We ran r2SCAN on Nb6W5Mo [Immm] and found that its energy above the hull (EAH) is 21 meV/atom, its E_coh is 7.06 eV/atom, its N(EF) is 0.57 per eV per atom, its γ_band is 16.2 mJ/(mol K²), its calculated density is 12.99 g/cm^3 and its E_form (SOC) is -0.038 eV/atom.
We ran r2SCAN on Ti3Ga [Pm-3n, No. 223] and found that its softest optical mode frequency at q = 0 (negative if unstable) is 138.5 cm-1, its average linear thermal expansion coefficient at 300 K is 9.428 10⁻⁶/K, its macroscopic Grüneisen parameter at 300 K is 1.414, its Cp at 300 K is 97.36 J/(mol K) and its standard entropy at 298.15 K is 120.48 J/(mol K).
We ran r2SCAN+rVV10 on PtV5Te12 [Cm, No. 8] and found that its energy above the hull (EAH) is 107 meV/atom, its E_coh is 3.80 eV/atom, its N(EF) is 0.45 per eV per atom, its γ_band is 19.1 mJ/(mol K²), its calculated density is 6.95 g/cm^3 and its E_form (SOC) is -0.416 eV/atom.
We ran r2SCAN on Ta4WGeB2 [I4/mcm, No. 140] and found that its energy above the hull (EAH) is 0.0 meV/atom, its E_coh is 7.66 eV/atom, its N(EF) is 0.22 per eV per atom, its γ_band is 4.08 mJ/(mol K²), its calculated density is 15 g/cm^3 and its E_form (SOC) is -0.665 eV/atom.
We ran PET-OMat, harmonic, at constant volume, on a structure that the potential relaxed and DFT didn't on CaMnHf2Se6 [C2/m, No. 12] and found that its harmonic phonon heat capacity at 298 K calculated with a machine-learned potential is 241 J/(mol K).
We ran PBEsol+DMFT on WRu [Pmma, No. 51] and found that its Sommerfeld coefficient is 4.946 mJ/(mol K²).
We ran r2SCAN, harmonic, at constant volume on Li2SnF6 [P-31m, No. 162] (element: Sn) and found that its harmonic heat capacity CV at 298 K (r2SCAN) is 182.7 J/(mol K).
We ran r2SCAN on Zr3Fe2Pd [P4/mmm] and found that its energy above the hull (EAH) is 86 meV/atom, its E_coh is 5.34 eV/atom, its N(EF) is 0.59 per eV per atom, its γ_band is 8.40 mJ/(mol K²) and its calculated density is 7.88 g/cm^3.
When Y6P5F [C2/m] is calculated with r2SCAN, the energy above the hull (EAH) is 48 meV/atom, the E_coh is 5.56 eV/atom, the N(EF) is 0.27 per eV per atom, the γ_band is 7.6 mJ/(mol K²) and the calculated density is 4.45 g/cm^3.
We ran r2SCAN on amorphous Co76P17Zr7 (remark: a learned potential made the glass) and found that its S_vib(300 K) is 3.43 k_B per atom and its ZPE is 39.4 meV/atom.
We ran r2SCAN on Ti10Sn3Bi3 [P-62m, No. 189] and found that its energy above the hull (EAH) is 53 meV/atom, its E_coh is 4.24 eV/atom, its N(EF) is 0.59 per eV per atom, its γ_band is 22.2 mJ/(mol K²), its calculated density is 7.72 g/cm^3 and its E_form (SOC) is -0.254 eV/atom.
We ran a learned potential, harmonic, on a structure that the potential relaxed and DFT didn't on Ta5Si3N [P63/mcm, No. 193] and found that its upper-to-lower edge frequency ratio of the lowest phonon band gap (machine-learning potential, 1 if no gap) is 1.33, its zero-point energy from a machine-learned potential is 47.0 meV/atom and its S_vib (298 K, MLIP) is 239.4 J/(mol K).